* ordered Sc₂Te₀.₅Se₂.₅ [C2]: HSE unit cell volume 504.8 Å³, number of atoms in the cell 20
* Cs₂LiFeCl₆ [Fm-3m]: optPBE-vdW (remark: not the ground state) unit cell volume (Z = 4) 1059 Å³
* LuIrPtIn [F-43m]: r²SCAN unit cell volume 289.1 Å³, number of atoms in the cell 16, volume per atom 18.07 Å³
* HfTiMo [Amm2]: r²SCAN unit cell volume (Z = 8) 436.8 Å³, volume per atom 18.20 Å³
* CsAs4O6F [P1]: r²SCAN+rVV10 unit cell volume (Z = 1) 217.9 Å³, volume per atom 18.16 Å³
* KTlIn2F4 [Pm]: r²SCAN unit cell volume (8 atoms) 158.4 Å³
* Li₂PtH₆ (lithium hexahydridoplatinate(IV)) [Fm-3m]: r²SCAN unit cell volume 299.5 Å³, number of atoms in the cell 36
* ordered Zr₀.₅Ti₀.₅O₂ [C2/m]: GGA-PBEsol unit cell volume 317.5 Å³, number of atoms in the cell 24